First-principles data

Calculations on Zr2Ni intermetallic [I4/mcm, No. 140] (under 3 GPa) with PBEsol yield a ρλ product along [001] of 12.58 10⁻¹⁶ Ω m².

With PBEsol, we obtain for LaPt5 intermetallic [P6/mmm, No. 191] a ρλ product along [001] of 7.131 10⁻¹⁶ Ω m².

With PBEsol, we obtain for tungsten molybdenum nitride (WMoN) [I-4m2, No. 119] (at the lattice parameters of WMoC) a ρλ product along [001] of 10.54 10⁻¹⁶ Ω m².

With PBEsol, we obtain for TiAl intermetallic [P-6m2, No. 187] (3/3 superlattice) a ρλ product along [001] of 12.50 10⁻¹⁶ Ω m².

With r2SCAN, we obtain for Ti2MoCN2 [I4mm, No. 107] a ρλ product along [001] of 36.16 10⁻¹⁶ Ω m².

Calculations on Pd2In3 intermetallic [P-3m1, No. 164] with r2SCAN yield a ρλ product along [001] of 19.57 10⁻¹⁶ Ω m².

Calculations on IrPd intermetallic [P4/mmm, No. 123] (1/1 superlattice) with LDA (VWN) yield a ρλ product along [001] of 4.652 10⁻¹⁶ Ω m².

Calculations on hcp Mg with r2SCAN yield a ρλ product along [001] of 9.710 10⁻¹⁶ Ω m².

Calculations on hcp La [P63/mmc] with PBEsol yield a ρλ product along [001] of 7.397 10⁻¹⁶ Ω m².

With r2SCAN, we obtain for TiIn2 [I4/mmm] a ρλ product along [001] of 25.65 10⁻¹⁶ Ω m².

With r2SCAN, we obtain for Sc2BC2 [I4/mmm, No. 139] a ρλ product along [001] of 10.54 10⁻¹⁶ Ω m².

With PBEsol, we obtain for C15 TaV2 [Fd-3m] (+1% biaxial strain in the (001) plane) a ρλ product along [001] of 7.763 10⁻¹⁶ Ω m², a strain energy of 1.883 meV per atom and a mean biaxial stress (tension positive) of 2.113 GPa.

Calculations on antiperovskite Ni3CdN (biaxially strained by +3% in the (001) plane) with r2SCAN yield a ρλ product along [001] of 12.10 10⁻¹⁶ Ω m².